[DD-RSH-CAM] lanthanum pyrosilicate (C2/m), H interstitial (H_{i}): ε(+/-) − Ev = 5.50 eV, Ec − ε(+/-) = 2.63 eV